With DFT-r2SCAN, we obtain for Ce on Al's site in amorphous HfAl2O5 (mean over sites) (remark: the same calculation in HSE06 failed its lab check; a learned potential made the glass) a (1+/0) thermodynamic transition level above the valence band edge of 2.49 eV and a (0/1−) thermodynamic transition level above the valence band edge of 4.08 eV.
Calculations on Hf on Zr's site next to interstitial H in monoclinic ZrO2 [P21/c] with PBE0 yield a (1+/1−) thermodynamic transition level above the valence band edge of 4.39 eV.
With DD-RSH-CAM, we obtain for Cl substituting for O in In(SeO3)(OH) [P-1] (site multiplicity 2, Wyckoff letter i, coordinates 0.35, 0.88, 0.31) a (1+/1−) thermodynamic transition level above the valence band edge of 4.46 eV and a (1+/1−) thermodynamic transition level below the conduction band edge of 2.42 eV.
With DFT-HSE06, we obtain for Si substituting for Al in WZ AlAs (remark: further charges may be stable) a (1+/1−) thermodynamic transition level above the valence band edge of 2.08 eV and a (1+/1−) thermodynamic transition level below the conduction band edge of 0.32 eV.
With r²SCAN with HSE06 band edges, we obtain for O substituting for P in Ba2MgGa2P4 [C2/m] (site multiplicity 4, Wyckoff letter i, coordinates 0.48, 0, 0.23) a (1+/0) thermodynamic transition level above the valence band edge of 0.90 eV and a (1+/0) thermodynamic transition level below the conduction band edge of 0.01 eV.
Calculations on N on O's site next to interstitial Li in alpha-quartz SiO2 [P3221] with DFT-r2SCAN (remark: the host may rearrange around N_O–Li_i(-2); some electrons of N_O–Li_i(-2) may be the host's own) yield a (0/2−) thermodynamic transition level above the valence band edge of 6.72 eV.
Calculations on interstitial H in BN [F-43m] with PBE0 yield a (1+/0) thermodynamic transition level above the valence band edge of 4.31 eV and a (0/1−) thermodynamic transition level above the valence band edge of 4.35 eV.
Calculations on F substituting for O in Lu2WO6 [P2/c] (Wyckoff position 4g (0.01, 0.14, 0.89)) with DFT-HSE06 (remark: further charges may be stable) yield a (1+/0) thermodynamic transition level above the valence band edge of 3.79 eV and a (1+/0) thermodynamic transition level below the conduction band edge of 0.92 eV.
Calculations on interstitial Po in GaPoBr [P21/c] with DFT-HSE06 (remark: further charges may be stable) yield a (2+/0) thermodynamic transition level above the valence band edge of 0.85 eV and a (2+/0) thermodynamic transition level below the conduction band edge of 1.35 eV.
Calculations on F substituting for Se in Ba2OSe [Pmn21] with DD-RSH-CAM yield a (1+/0) thermodynamic transition level above the valence band edge of 3.35 eV and a (1+/0) thermodynamic transition level below the conduction band edge of 0.28 eV.
Calculations on a pair made of C substituting for O and Ca substituting for Ga in β-Ga2O3 [C2/m] with DFT-HSE06 (remark: the host may rearrange around C_O–Ca_Ga(+1)) yield a (1+/0) thermodynamic transition level above the valence band edge of 2.96 eV and a (1+/0) thermodynamic transition level below the conduction band edge of 1.23 eV.
With DFT-HSE06, we obtain for a Si monovacancy in Cu2MgSiTeSe3 [Cm] a (2+/1+) thermodynamic transition level above the valence band edge of 0.54 eV, a (2+/1+) thermodynamic transition level below the conduction band edge of 1.24 eV, a (1−/2−) thermodynamic transition level above the valence band edge of 0.92 eV, a (1−/2−) thermodynamic transition level below the conduction band edge of 0.86 eV, a (2−/3−) thermodynamic transition level above the valence band edge of 1.51 eV and a (2−/3−) thermodynamic transition level below the conduction band edge of 0.27 eV.